Computed values

formula, space group, method, result
Be2ScAlO5, Cc, DFT-PBE, unit cell volume 330.1 Å³; number of formula units Z 4
orthorhombic Zr2MoReN4, Pmn2_1, DFT-r2SCAN, unit cell volume (16 atoms) 175.4 Å³
Hf2NbSi, P4/mmm, HISS, unit cell volume 74.22 Å³; number of formula units Z 1
PbHfO2S, P4/mmm, DFT-PBEsol, unit cell volume (5 atoms) 85.32 Å³
tetragonal CrAl2ScN, P4/mmm, PET-OMat-S (machine-learned potential), unit cell volume (Z = 1) 70.39 Å³; volume per atom 14.08 Å³
trigonal GeSi5, P3m1, DFT-PBE, unit cell volume (6 atoms) 125.6 Å³
fluorite-type SnO2, -, optB88-vdW, unit cell volume 139.1 Å³; number of atoms in the cell 12
monoclinic Sc2Ga2Al3N7, Cm, DFT-PBEsol, unit cell volume 267.2 Å³; number of atoms in the cell 28
tetragonal Sr2YRuO6, P4/mmm, SevenNet-0 (machine-learned potential), unit cell volume (10 atoms) 147.2 Å³; volume per atom 14.72 Å³
SrCuIrGe2, I-4m2, DFT-PBEsol, unit cell volume (10 atoms) 184.8 Å³
tetragonal PdPt2Ni9, P4/mmm, PET-OMat-S (machine-learned potential), unit cell volume (Z = 1) 144.9 Å³
orthorhombic Ag2In, Cmcm, DFT-r2SCAN, unit cell volume 227.1 Å³; number of atoms in the cell 12
orthorhombic Tl2IBr, Pmma, r2SCAN+rVV10, unit cell volume 284.9 Å³; number of formula units Z 2
hexagonal Mo, P6_3/mmc, PW91, unit cell volume 32.16 Å³; number of atoms in the cell 2; volume per atom 16.08 Å³
CaCu5-type LaNi5, P6/mmm, DFT-r2SCAN, unit cell volume (Z = 1) 83.94 Å³
rhombohedral HgMgTe2, R3m, PET-OMat-S (machine-learned potential), unit cell volume (hexagonal axes) 427.9 Å³; number of atoms in the cell 12